* cubic Nb3Ge(111) on a rhombohedral NiBr2(0001) substrate: r²SCAN+rVV10 with HSE06 band edges (remark: this method failed a lab check: a barrier's change between two metals on one substrate) electron barrier 1.04 eV, hole barrier 2.24 eV
* Cu(111) on rutile-type MgF2(110): r²SCAN+rVV10 with HSE06 band edges electron barrier 3.00 eV
* V(110) on rock salt-type BaO(001): r²SCAN+rVV10 with HSE06 band edges electron barrier -0.299 eV
* Cu(111) on calcite-type MgCO3(10−14): r²SCAN+rVV10 with HSE06 band edges electron barrier 2.68 eV
* cubic NiAl(111) on a hexagonal MoTe2(0001) substrate: r²SCAN+rVV10 with HSE06 band edges (remark: this method failed a lab check: a barrier's change between two metals on one substrate) electron barrier 0.38 eV, hole barrier 0.83 eV
* rhombohedral Ni3Se2(10-11) on a cubic C(111) substrate: r²SCAN+rVV10 with HSE06 band edges (remark: this method failed a lab check: a barrier's change between two metals on one substrate) electron barrier 4.06 eV, hole barrier 1.25 eV
* Na(110) on ZrO2(001) (tetragonal zirconia type): r²SCAN+rVV10 with HSE06 band edges electron barrier 0.570 eV
* Pnma PtGe(001) on Pcca BiGaO3(001): r²SCAN+rVV10 with HSE06 band edges (remark: this method failed a lab check: a barrier's change between two metals on one substrate) electron barrier 0.27 eV, hole barrier 2.67 eV
* hexagonal NiSb(10-10) on a cubic ScAuSn(110) substrate: r²SCAN+rVV10 with HSE06 band edges (remark: this method failed a lab check: a barrier's change between two metals on one substrate) electron barrier 0.29 eV, hole barrier -0.13 eV
* Nb2AlC deposited on AlGaN2(000-1): r²SCAN with HSE06 band edges (remark: this method failed its lab check) electron barrier 1.43 eV, hole barrier 2.75 eV
* IrTe2 deposited on 4H-SiC(000-1): r²SCAN with HSE06 band edges (remark: this method failed its lab check) electron barrier 1.94 eV, hole barrier 1.19 eV
* Ti5Si3 on Si(001), with segregated Pt: r²SCAN with HSE06 band edges (remark: this method failed its lab check) electron barrier 0.54 eV, hole barrier 0.58 eV